Simulation summary

[r2SCAN] ScZr4N4 (space group I4/m), (310)-oriented surface (remark: on (310), with the saddle 0.12 eV below the gas): NH3 dissociation barrier starting from the gas-phase molecule at the r2SCAN level = 0.00 eV